DFT results

According to rev-vdW-DF2, W3ZrSi5 (Cm) has a volume of the conventional unit cell (18 atoms) of 270.9 Å³ and a volume per atom of 15.05 Å³.
According to GGA-PBE, Sc3AlGaN5 (Cmcm) has a volume of the conventional unit cell of 427.4 Å³ and a number of formula units Z of 4.
At the mBEEF level, Ag2SnSeTe2 (Cmc21) shows a volume of the conventional unit cell (24 atoms) of 762.7 Å³ and a volume per atom of 31.78 Å³.
At the r2SCAN+U level, CoGaB2O6 (C2/c) shows a volume of the conventional unit cell of 309.2 Å³, a number of formula units Z of 4 and a volume per atom of 7.730 Å³.